Computed values

Formula & Symmetry & Functional & Remark & Cell volume V (36 atoms) [Å³] \\
\hline
tetragonal CsRbOs4O12 & I-4m2, #119 & SevenNet-0 (machine-learned potential) & doubtful & 540.8 \\